DFT results

r2SCAN predicts that K5IO6 in C2/m has a conventional cell volume of 413.0 Å³ and a number of atoms in the cell of 24.

PET-OMat-S (machine-learned potential) gives LaLu3Ni4Sn2 in Amm2, #38 a conventional cell volume of 392.5 Å³ and a number of atoms in the cell of 20.

r2SCAN predicts that Cs3Bi3Se5S in Cm, #8 has a conventional cell volume (Z = 2) of 808.9 Å³ and a volume per atom of 33.71 Å³.

LDA predicts that SeS5 in C2 has a conventional cell volume (Z = 2) of 257.0 Å³.